[r2SCAN+rVV10] Sr2ScGaTe5 in Cmc2_1: elastic shear modulus = 20.2 GPa, Young's modulus of elasticity = 51.3 GPa, Poisson coefficient = 0.27, calculated density = 5.38 g/cm^3, K = 36.3 GPa, universal anisotropy index (5G_V/G_R + K_V/K_R − 6) = 0.64
[r²SCAN] ZnInGaO4 in Cmcm: elastic shear modulus = 61.2 GPa, Young's modulus of elasticity = 164 GPa, Poisson coefficient = 0.34, calculated density = 6.25 g/cm^3, K = 165 GPa, universal anisotropy index (5G_V/G_R + K_V/K_R − 6) = 1.3; vs expt.: ZnInGaO4 (R-3m): density = 6.1 g/cm³ (single crystal, epitaxial film, X-ray reflectivity)
[r²SCAN] TiTaN in Pnma: elastic shear modulus = 111 GPa, Young's modulus of elasticity = 286 GPa, Poisson coefficient = 0.30, calculated density = 10.5 g/cm^3, K = 233 GPa, universal anisotropy index (5G_V/G_R + K_V/K_R − 6) = 0.46
[r2SCAN+rVV10] TiWRe2 in Fm-3m: elastic shear modulus = 163 GPa, Young's modulus of elasticity = 417 GPa
[r²SCAN] Ta5GeSi2 in I4/mcm: elastic shear modulus = 138 GPa, Young's modulus of elasticity = 344 GPa
[r²SCAN] SrRh4B4 in P4_2/n: elastic shear modulus = 86.2 GPa, Young's modulus of elasticity = 227 GPa, Poisson coefficient = 0.31, calculated density = 7.87 g/cm^3, K = 199 GPa, universal anisotropy index (5G_V/G_R + K_V/K_R − 6) = 0.23
[r2SCAN+rVV10] Al4SnSb2Se in I-42m: elastic shear modulus = 30 GPa, Young's modulus of elasticity = 77 GPa
[r²SCAN] Pd3Bi2Se2 in C2/m: elastic shear modulus = 13.6 GPa, Young's modulus of elasticity = 37.8 GPa, Poisson coefficient = 0.39, calculated density = 9.52 g/cm^3, K = 59.2 GPa, universal anisotropy index (5G_V/G_R + K_V/K_R − 6) = 3.0
[r2SCAN+U+rVV10] high-temperature clinopyroxene LiCrSi2O6: elastic shear modulus = 79 GPa, Young's modulus of elasticity = 198 GPa
[r²SCAN] K2Mg5Sn3 in I4/mmm: elastic shear modulus = 11.4 GPa, Young's modulus of elasticity = 29.7 GPa, Poisson coefficient = 0.30, calculated density = 3.20 g/cm^3, K = 24.9 GPa, universal anisotropy index (5G_V/G_R + K_V/K_R − 6) = 2.0
[r2SCAN+rVV10] LiTlCd2Se4 in I-42m: elastic shear modulus = 13 GPa, Young's modulus of elasticity = 36 GPa
[GGA-PBEsol] ScCoSi in Pnma: elastic shear modulus = 84 GPa, Young's modulus of elasticity = 213 GPa
[r²SCAN] Ga7Sn8WF40 in P-1: elastic shear modulus = 19 GPa, Young's modulus of elasticity = 45 GPa
[r²SCAN] Nb12Sn3Sb in Pmmm: elastic shear modulus = 46 GPa, Young's modulus of elasticity = 126 GPa
[r²SCAN] Ca2PdSi3 in Fmmm: elastic shear modulus = 46.4 GPa, Young's modulus of elasticity = 116 GPa, Poisson coefficient = 0.24, calculated density = 3.61 g/cm^3, K = 69.2 GPa, universal anisotropy index (5G_V/G_R + K_V/K_R − 6) = 0.66
[r²SCAN] Mg5Al in P-62m: elastic shear modulus = 18.2 GPa, Young's modulus of elasticity = 48.1 GPa, Poisson coefficient = 0.32, calculated density = 1.93 g/cm^3, K = 44.5 GPa, universal anisotropy index (5G_V/G_R + K_V/K_R − 6) = 0.09
[r²SCAN] Li4Ga3AlGe4 in P6_3mc: elastic shear modulus = 47.1 GPa, Young's modulus of elasticity = 112 GPa
[r²SCAN] anti-CdI2-type Ti2O: elastic shear modulus = 121 GPa, Young's modulus of elasticity = 301 GPa, Poisson coefficient = 0.25, calculated density = 5.11 g/cm^3, K = 198 GPa, universal anisotropy index (5G_V/G_R + K_V/K_R − 6) = 0.49; vs expt.: density = 5 g/cm³ (hexagonal, X-ray density)
[r²SCAN] CrNi15Sb4 in P4/mmm: elastic shear modulus = 79 GPa, Young's modulus of elasticity = 208 GPa
[r²SCAN] Tb2O(SeO3)2 in P42/ncm: elastic shear modulus = 52 GPa, Young's modulus of elasticity = 135 GPa
[r2SCAN+rVV10] C3H4Cl2CuN2S in P2_1/c: elastic shear modulus = 9.3 GPa, Young's modulus of elasticity = 24.3 GPa, Poisson coefficient = 0.30, calculated density = 2.40 g/cm^3, K = 17.3 GPa, universal anisotropy index (5G_V/G_R + K_V/K_R − 6) = 3.5
[r2SCAN+U] CaY2Co2Si3O12 in I4_1/acd: elastic shear modulus = 80 GPa, Young's modulus of elasticity = 207 GPa
[r²SCAN] Cs3CuU4V4O24 in P1: elastic shear modulus = 20 GPa, Young's modulus of elasticity = 52 GPa
[r²SCAN] GaZr4N3 in P6_3/mmc: elastic shear modulus = 120 GPa, Young's modulus of elasticity = 298 GPa, Poisson coefficient = 0.24, calculated density = 7.03 g/cm^3, K = 194 GPa, universal anisotropy index (5G_V/G_R + K_V/K_R − 6) = 0.07